Calculated properties

DFT (PBEsol) gives WMo2C3 in P-6m2, #187 a cell volume of 61.20 Å³ and a number of formula units Z of 1.
hybrid DFT (HSE06) gives LaRhO3 in Pnma a unit cell volume of 247.2 Å³ and a number of formula units Z of 4.
DFT (r2SCAN) gives MgBeSn2P4 in I-4, #82 a cell volume of 357.3 Å³ and a number of formula units Z of 2.
r2SCAN+rVV10 gives Ti4Mn4Co4SnGe3 in P-43m, #215 a unit cell volume of 197.1 Å³ and a number of formula units Z of 1.
DFT (PBE) predicts that silver niobate in Pbcm, #57 has a unit cell volume of 504.8 Å³ and a number of formula units Z of 8.
hybrid DFT (HSE06) predicts that Al17O21N3 in P1, #1 has a volume of the unit cell (41 atoms) of 373.9 Å³ and a volume per atom of 9.120 Å³.
SevenNet-0 (machine-learned potential) gives TaAsO5 in P4/n, #85 a unit cell volume of 182.5 Å³ and a number of atoms in the cell of 14.
DFT (r2SCAN) predicts that Ta5Nb4Ru in P4/mmm has a cell volume of 175.0 Å³ and a number of formula units Z of 1.
DFT (r2SCAN) predicts that CeGd2As3 in P-3m1, #164 has a cell volume V of 157.8 Å³ and a number of formula units Z of 1.
DFT (r2SCAN) gives La2PtSn in Amm2, #38 a unit cell volume of 231.4 Å³, a number of atoms in the cell of 8 and a volume per atom of 28.92 Å³.
hybrid DFT (HSE06) predicts that Rb3GdSc2O6 in I-42d, #122 has a unit cell volume of 978.2 Å³ and a number of atoms in the cell of 48.
DFT-LDA predicts that platinum in R-3m, #166 has a unit cell volume (hexagonal axes) of 133.0 Å³ and a number of atoms in the cell of 9.
DFT (r2SCAN) gives BeHg3Te4 in P-4m2 a conventional cell volume (8 atoms) of 255.7 Å³.
r2SCAN+rVV10 predicts that K6CdTe4 in P63mc has a volume of the unit cell (Z = 2) of 865.3 Å³.
DFT (PBEsol) predicts that K2AuCuS2 in C2/m has a cell volume V (12 atoms) of 343.0 Å³ and a volume per atom of 28.58 Å³.
DFT (PBEsol) predicts that Mn3V2PtC2 in Cm, #8 has a unit-cell volume (Z = 2) of 163.9 Å³.